Calculations on Bi1 Cu2 La1 O2 Se2 [P4mm] with r2SCAN shifted to the HSE06 gap with spin–orbit coupling yield a refractive index at 589 nm (across c) of 3.55 and a refractive index at 589 nm (along c) of 3.28.
Calculations on LiYBr4 [P2/m] with r2SCAN+rVV10 shifted to the HSE06 gap yield a refractive index at 589 nm (at 42° from c) of 1.87, a refractive index at 589 nm (along b) of 1.91 and a refractive index at 589 nm (at 23° from a) of 1.94.
With r2SCAN+rVV10 shifted to the HSE06 gap, we obtain for C20H22F6S2Sb [P-1] a refractive index at 589 nm (at 45° from c) of 1.59, a refractive index at 589 nm (at 50° from c) of 1.79 and a refractive index at 589 nm (at 42° from a) of 2.63.
With r2SCAN shifted to the HSE06 gap, we obtain for thio-LISICON Li₄GeS₄ a refractive index at 589 nm (along a) of 2.10, a refractive index at 589 nm (along b) of 2.12 and a refractive index at 589 nm (along c) of 2.17.